{"compound": "zinc-blende ZnSe", "space_group": "F-43m", "system": "at 2 GPa", "method": "N12-SX", "computed band-gap energy [eV]": 2.61, "measured": "ZnSe (cubic, F-43m) at ambient pressure: band gap = 2.8 eV"}
{"compound": "SrCu(SO3)2", "space_group": "C2/c", "method": "DFT-r2SCAN", "highest magnetic moment on any atom [μ_B]": 0.68, "saturation magnetisation μ_0M_s [T]": 0.00}
{"compound": "cubic BeS(111)B covered by tetragonal LuVO4(100)", "method": "r2SCAN+rVV10", "ideal work of separation (W_sep) [J/m^2]": 0.88, "d_min (film–substrate) [Å]": 1.56, "dipole-induced potential shift at the interface [eV]": -1.53}
{"compound": "BaAlSn3", "space_group": "Cm", "method": "DFT-r2SCAN", "magnetic moment [μB/atom]": 0.00}
{"compound": "Ru2PtPdNi4", "space_group": "Pmm2", "system": "+2% biaxial (010) strain at constant perpendicular cell length", "method": "DFT-r2SCAN", "mean nearest-neighbour distance [Å]": 2.580, "shortest Ni nearest-neighbour distance [Å]": 2.527, "longest center-to-vertex distance in the Ni coordination polyhedron [Å]": 2.727}
{"compound": "SrFeRuO6", "space_group": "P312", "system": "temperature: 600 K", "method": "r2SCAN+U", "κ_lat (a axis) [W/m-K]": 4.4, "lattice thermal conductivity along the b axis [W/m-K]": 4.4, "lattice thermal conductivity along the c axis [W/m-K]": 2.1}
{"compound": "Ba2Zn4Al2SiGe", "space_group": "Amm2", "method": "vdW-DF3-opt2", "volume per atom [A^3/atom]": 21.5}
{"compound": "Ta3Pt5Sb5", "space_group": "C2", "method": "HSE06 with spin-orbit coupling", "HSE06 direct–fundamental gap difference including SOC [eV]": 0.38, "decrease in the HSE06 bandgap on including SOC [eV]": -0.01}
{"compound": "Dy5NiPb3", "space_group": "P63/mcm", "method": "DFT-r2SCAN", "Vzz at the Ni nucleus [×10²¹ V/m²]": -2.20, "electric field gradient asymmetry η at the nickel nucleus": 0.00, "modulus of the nickel nuclear quadrupole coupling e²Qq/h [MHz]": 8.60, "highest-frequency Ni NQR line [MHz]": 4.30, "Vzz at the Pb nucleus [×10²¹ V/m²]": 29.7, "electric field gradient asymmetry η at the lead nucleus": 0.31}
{"compound": "SrPdGe", "space_group": "I41md", "method": "DFT-r2SCAN", "ΔHf [eV/atom]": -0.76}
{"compound": "NbNiGe", "space_group": "F-43m", "method": "MACE-MPA-0 (machine-learned potential)", "wavenumber of the lowest-lying optical phonon at the Brillouin zone centre (negative if imaginary) [cm^-1]": 188.5}
{"compound": "MgCoP2O7 (magnesium cobalt diphosphate)", "space_group": "C2", "method": "r2SCAN+U", "highest magnetic moment on any atom [μ_B]": 2.64, "saturation magnetisation μ_0M_s [T]": 0.00, "ferromagnetic stabilization energy relative to the lowest competing magnetic order [meV per magnetic atom]": -2}
{"compound": "InO", "space_group": "I4/mmm", "system": "interstitial H, in the growth that favours it most", "method": "r2SCAN with HSE06 band edges", "formation energy in the +1 charge state with the Fermi level at the valence band maximum [eV]": 0.27, "formation energy in the 0 charge state with the Fermi level at the valence band maximum [eV]": 1.88, "formation energy in the -1 charge state with the Fermi level at the valence band maximum [eV]": 4.07}
{"compound": "monoclinic fergusonite lutetium orthoniobate", "system": "lutetium self-interstitial", "method": "r2SCAN with HSE06 band edges", "number of unpaired electrons in the -3 charge state": 0.00}
{"compound": "A15 W3Si", "method": "DFT-r2SCAN", "density [g/cm3]": 16.22, "cohesive energy [eV/atom]": 7.20, "D(EF) [per eV per atom]": 0.382, "measured": "density = 16.2 g/cm³ (X-ray)"}
{"compound": "Ca6Cu2Sn7", "space_group": "C2/m", "method": "DFT-r2SCAN", "Vzz at the Cu nucleus [×10²¹ V/m²]": -2.93, "electric field gradient asymmetry η at the copper nucleus": 0.27, "modulus of the copper nuclear quadrupole coupling e²Qq/h [MHz]": 15.6, "highest-frequency Cu NQR line [MHz]": 7.87}